According to optPBE-vdW, GaAgMgTe$_{3}$ (Cm, no. 8) has a minimum optical phonon frequency ω$_{min}$ at the Γ point (imaginary modes negative) of 26.25 1/cm.

In experiments on ScYO3 (amorphous), the band gap is 6.0 eV (film). According to GW (G0W0@r2SCAN), ScYO$_{3}$ (Imma, no. 74) has a calculated bandgap energy of 5.62 eV.